Calculated properties

[r2SCAN, averaged at 300 K] monoclinic WPb2O5 [C2/c]: mean hole mass = 1.47 mₑ
[r2SCAN] triclinic AuLi2PS4 [P1]: density = 3.78 g/cm³, cohesive energy = 3.44 eV/atom
[PBE] CrPdSb2, (10-10) thin film, thickness ≈ 7 Å, P substituted for the outermost Sb: density of states within about 0.2 eV of the Fermi level = 0.574 states/eV per atom, spin polarisation near the Fermi level = 19.60 %, largest spin moment on one atom = 2.742 μB
[r2SCAN] monoclinic ordered Mg0.5Zn0.5F2 [P21/c]: density = 4.10 g/cm³, energy above competing phases = 1 meV/atom, cohesive energy = 4.33 eV/atom